First-principles data

PET-OMat-S (machine-learned potential) run on GeSiO4 [P2_1] finished: unit cell volume = 185.4 Å³, number of formula units Z = 2
HSE06+D3 run on silver iodide (AgI) [I4/mmm] finished: unit cell volume (Z = 14) = 804.2 Å³
MACE-MPA-0 (machine-learned potential) run on lead silicide (PbSi9) [C2] finished: unit cell volume (Z = 2) = 339.8 Å³
r2SCAN run on intermetallic NiAgAl4 [P4/mmm] finished: unit cell volume (Z = 1) = 100.3 Å³, volume per atom = 16.71 Å³
r2SCAN run on potassium zinc telluride (K2ZnTe2) [P-4m2] finished: unit cell volume (5 atoms) = 166.4 Å³
r2SCAN run on YbGa3 [I4/mmm] finished: unit cell volume = 154.2 Å³, number of formula units Z = 2
PBE run on Ga2Al3As2P3 [Cm] finished: unit cell volume = 438.4 Å³, number of atoms in the cell = 20
PBE run on aluminum indium oxide (AlInO3) [R3c] finished: unit cell volume (hexagonal axes) = 317.7 Å³, number of formula units Z = 6
WC run on rubidium gold selenide (RbAuSe2) [P4/mbm] finished: unit cell volume (8 atoms) = 227.0 Å³
PBE run on vanadium niobium tantalum carbide (V2NbTa2C5) [Immm] finished: unit cell volume = 209.0 Å³, number of atoms in the cell = 20, volume per atom = 10.45 Å³
r²SCAN+SOC run on intermetallic Ca2AgGa [P4/mmm] finished: unit cell volume (Z = 1) = 98.38 Å³, volume per atom = 24.59 Å³
r2SCAN run on magnesium iron chromium oxide (Mg3Fe9Cr4O24) [P1] finished: unit cell volume = 424.0 Å³, number of formula units Z = 1, volume per atom = 10.60 Å³